## Ba1 Ca1 Co1 N2 [C2/m, no. 12]
r2SCAN results
bulk modulus: 58 GPa

## Au1 Ba1 Sn2 [Cmcm, no. 63]
r2SCAN results
bulk modulus: 52 GPa

## Nb2RuIr3 [Cmmm]
r2SCAN results
bulk modulus: 302 GPa

## Ga2 N5 Sc3 [I-4m2, no. 119]
SevenNet-l3i5 (machine-learned potential) results
bulk modulus: 156 GPa

## Pt4 Ti1 Zn3 [Pmma, no. 51]
r2SCAN results
bulk modulus: 202 GPa

## O6 Sb2 Sn1 Sr1 [R3, no. 146]
MACE-MPA-0 (machine-learned potential) results
bulk modulus: 35 GPa

## Na3Cu2AuC6 [C2/m]
PET-MAD-S 1.6 (machine-learned potential) results
bulk modulus: 48 GPa

## CsFe2As2 [I4/mmm]
PBEsol results
bulk modulus: 52 GPa

## Na2In(CO3)(PO4) [P21/m]
r2SCAN results
bulk modulus: 46 GPa

## Ca4 O20 Si4 Ti3 Zr1 [P-1, no. 2]
r2SCAN results
bulk modulus: 128 GPa

## Al1 Cu4 Sc1 [F-43m, no. 216]
r2SCAN results
bulk modulus: 135 GPa

## Nb1 Sb4 Ta1 [Cm, no. 8]
r2SCAN results
bulk modulus: 106 GPa